CuGaO$_{2}$(01$\bar{1}$2) with an AlGaAs$_{2}$(100) [zincblende (110)] overlayer
functional: r²SCAN+rVV10
ideal work of separation (W$_{sep}$): 0.83 J m⁻²
shortest distance across the interface: 1.84 Å
interface dipole: 0.39 eV

Ca$_{2}$MgCu$_{2}$ in C2/c
functional: r²SCAN+rVV10
volume per atom: 22.8 A^3/atom

Tl2SrZnF6 in C2/m
functional: r²SCAN shifted to the HSE06 gap
threshold energy for direct absorption of 1 per micrometer: 5.40 eV
calculated onset energy in excess of the band gap E$_{g}$: 0.12 eV
threshold energy for direct absorption of 10 per micrometer: 5.65 eV
direct absorption coefficient at 589 nm: 0.00 per μm
ideal PCE at 0.5 μm absorber thickness (direct transitions only): 0.0 %

CoAuIn4 in P4/mmm
functional: HSE06
B$_{0}$: 85 GPa